compound; symmetry; method; cell volume V (Z = 3) [Å³]
Ni-Sn compound NiSn4; P3121; DFT-PBEsol; 334.6